With r2SCAN + spin-orbit coupling, we obtain for electrons in chalcopyrite CdSnAs2 in I-42d (remark: The undoped crystal's own electrons and holes change the coefficient by 10 μV/K or more up to 10¹⁸ per cm³ at 600 K and up to 10¹⁹ at 900 K, and the second set's often at heavier doping and lower temperature too. Those values hang on the gap, and on giving electrons and holes the same relaxation time. r2SCAN usually makes a gap too narrow. HSE06 gives these bands a gap of 0.25 eV) a Seebeck coefficient at 600 K and a carrier concentration of 1e+18 cm⁻³ of -78 μV K⁻¹ and a Seebeck coefficient at 600 K and a carrier concentration of 1e+19 cm⁻³ of -67 μV K⁻¹.
Calculations on CaLaSbTe in R3m with r2SCAN+rVV10 yield an electron density-of-states effective mass of 0.88 m₀, an effective density of states in the conduction band at room temperature of 2.1e+19 cm^-3, an energy offset of the second conduction band from the first of 1.57 eV, a mh of 0.66 m₀, an effective hole mass for density of states calculations of 0.98 m₀ and a 300 K effective density of valence-band states NV of 2.4e+19 cm^-3.
Calculations on Ca2Pt6SiB in R-3m with r²SCAN yield an interband ε2 averaged over 800–2500 nm of 31.
Calculations on V12Si3As in Pmmm with r²SCAN yield a resistivity–mean free path product along the worst axis of 12.6 ×10⁻¹⁶ Ω m² and a spin polarization P of the electric current of -15 %.